Calculated properties

Formula	Space group	System	Functional	Result
CaCrCoC2	I-4m2, No. 119	120° spin spiral	PBEsol	volume per atom 12.0 Å³/atom
NaDyO2	I4_1/amd, No. 141	-	r2SCAN	B0 109 GPa
potassium silicide	I4_1/acd, No. 142	-	AMSET without the carriers' screening of phonons (r2SCAN's bands fitted to HSE06's, with spin-orbit coupling)	p-type carrier mobility at 600 K computed with AMSET 2 cm2/V·s; p-type PF_max (AMSET, 600 K) 1.2 μW/(cm K²); Seebeck coefficient calculated with AMSET at 600 K and a hole concentration of 10¹⁹ cm⁻³ 424 μV K⁻¹; ZT_max (p-type, T = 600 K, κph assumed) 0.07; hole mobility μh at 600 K along the second-highest-mobility axis (AMSET) 2 cm2/V·s; intrinsic hole–polar-phonon scattering rate at 600 K 427.5 per ps
brown phase BaNd2CuO5	-	-	r2SCAN+U+rVV10	volumetric mass density 7.26 g cm⁻³; E_compound − E_competing phases -34 meV/atom